Simulation summary

Formula	Symmetry	Theory	Electronic DOS at the Fermi energy [per eV per atom]
MnPd9Ga2	P4/mmm	DFT (r2SCAN)	0.74